DFT results

Al2Cu3Ni (No. 65) by r²SCAN -> imaginary part of the interband dielectric function at 0.5 eV 45, imaginary part of the interband dielectric function at 0.75 eV 23, imaginary part of the interband dielectric function at 1 eV 9.6, imaginary part of the interband dielectric function at 1.25 eV 7.2, imaginary part of the interband dielectric function at 1.5 eV 7.0, imaginary part of the interband dielectric function at 2 eV 12
Bi5MnNd3 (No. 193) by r2SCAN+rVV10 -> imaginary part of the interband dielectric function at 0.5 eV 64, imaginary part of the interband dielectric function at 0.75 eV 41, imaginary part of the interband dielectric function at 1 eV 21, imaginary part of the interband dielectric function at 1.25 eV 21, imaginary part of the interband dielectric function at 1.5 eV 23, imaginary part of the interband dielectric function at 2 eV 22
InLa3Zn2 (No. 123) by r²SCAN -> imaginary part of the interband dielectric function at 3 eV 9.3, imaginary part of the interband dielectric function at 5 eV 6.4
Ga4NbTi2 (No. 139) by r²SCAN -> imaginary part of the interband dielectric function at 3 eV 14, imaginary part of the interband dielectric function at 5 eV 13